Computed values

compound	symmetry	system	functional	remark	result
In(SeO3)(OH)	P-1	native H interstitial (H_i)	r2SCAN with HSE06 band edges	-	E(0/+) - E_VBM 3.10 eV; E_CBM - E(0/+) 2.07 eV; E(−/0) - E_VBM 3.20 eV; E_CBM - E(−/0) 1.97 eV
BaMg5Bi4	P-3m1	native Mg interstitial (Mg_i)	r2SCAN+rVV10 with HSE06 band edges	further charges may be stable	E(+/2+) - E_VBM 0.56 eV; E_CBM - E(+/2+) 0.03 eV; E(0/+) - E_VBM 0.58 eV; E_CBM - E(0/+) 0.01 eV
LiMg2RuH7	P6_3/mmc	native H interstitial (H_i)	DFT-HSE06	-	E(−/+) - E_VBM 3.04 eV; E_CBM - E(−/+) 1.50 eV
Cu3PS4	Pmn21	Er on Cu's site, site 2a at 0 0.15 0	DFT-HSE06	4f levels left out	E(+/2+) - E_VBM 1.25 eV; E_CBM - E(+/2+) 0.99 eV; E(0/+) - E_VBM 1.36 eV; E_CBM - E(0/+) 0.88 eV; E(2−/0) - E_VBM 1.68 eV; E_CBM - E(2−/0) 0.56 eV
scandium oxychloride	Pmmn	O antisite on the Cl site (O_Cl)	DD-RSH-CAM	-	E(0/+) - E_VBM 2.04 eV; E_CBM - E(0/+) 5.80 eV; E(−/0) - E_VBM 3.20 eV; E_CBM - E(−/0) 4.65 eV
ZnBeSe2	I-42d	vanadium incorporated on the Zn sublattice	r2SCAN with HSE06 band edges	-	E(0/+) - E_VBM 1.47 eV; E_CBM - E(0/+) 2.14 eV; E(−/0) - E_VBM 3.17 eV; E_CBM - E(−/0) 0.44 eV; E(2−/−) - E_VBM 3.56 eV; E_CBM - E(2−/−) 0.05 eV
Mg2(SeO3)F2	Pnma	F on O's site, site 4c at 0.16 0.25 0.1	DD-RSH-CAM	-	E(0/+) - E_VBM 3.56 eV; E_CBM - E(0/+) 5.57 eV; E(−/0) - E_VBM 5.67 eV; E_CBM - E(−/0) 3.46 eV
α-alumina	-	Si-Ga pair (Si_Al–Ga_Al)	PBE0	-	E(−/+) - E_VBM 7.35 eV
Zn3Se2S	Cc	S antisite on the Zn site (S_Zn), on the 4a site, fractional coordinates 0.02, 0.42, 0.01	DD-RSH-CAM	-	E(+/2+) - E_VBM 0.37 eV; E_CBM - E(+/2+) 2.94 eV; E(0/+) - E_VBM 0.80 eV; E_CBM - E(0/+) 2.51 eV; E(−/0) - E_VBM 2.02 eV; E_CBM - E(−/0) 1.30 eV
orthorhombic bismuth selenide	-	Zr incorporated on the Bi sublattice (Zr_Bi), crystallographic site 4c, frac. coords. [0.01, 0.25, 0.17]	r2SCAN+rVV10 with HSE06 band edges	-	E(0/+) - E_VBM 1.53 eV; E_CBM - E(0/+) 0.00 eV
calcium tungstate	I4_1/a	H interstitial (H_i)	DD-RSH-CAM	-	E(0/+) - E_VBM 4.90 eV; E_CBM - E(0/+) 2.43 eV; E(−/0) - E_VBM 5.92 eV; E_CBM - E(−/0) 1.41 eV
ZnGa2Se4	P-42m	Ga vacancy	r2SCAN with HSE06 band edges	further charges may be stable	E(0/+) - E_VBM 0.94 eV; E_CBM - E(0/+) 1.23 eV; E(−/0) - E_VBM 1.09 eV; E_CBM - E(−/0) 1.08 eV; E(3−/2−) - E_VBM 1.94 eV; E_CBM - E(3−/2−) 0.23 eV
In2Se2S	I4_1md	Se vacancy (V_Se)	DD-RSH-CAM	further charges may be stable	E(0/2+) - E_VBM 1.31 eV; E_CBM - E(0/2+) 1.78 eV; E(2−/0) - E_VBM 2.67 eV; E_CBM - E(2−/0) 0.42 eV
LaCuHf2N4	Cmcm	Cu vacancy (V_Cu)	DFT-HSE06	-	E(−/0) - E_VBM 0.00 eV; E_CBM - E(−/0) 1.01 eV
tritin tetroxide	P2_1/c	H interstitial (H_i)	DFT-HSE06	-	E(−/+) - E_VBM 2.14 eV; E_CBM - E(−/+) 0.37 eV
BaGeOF4	Pbcm	N on O's site	r2SCAN with HSE06 band edges	-	E(0/+) - E_VBM 0.68 eV; E_CBM - E(0/+) 5.60 eV; E(−/0) - E_VBM 3.12 eV; E_CBM - E(−/0) 3.16 eV